{"formula": "pseudo-hollandite TlCr₅Se₈", "xc": "r²SCANh", "μ_spin(Cr) [μB]": 3.00}
{"formula": "MgCr2O4", "sg": "Fd-3m", "xc": "revPBE", "μ_spin(Cr) [μB]": 2.38, "measured": "ordered moment = 2.63 μB (for Cr, 4.2 K)"}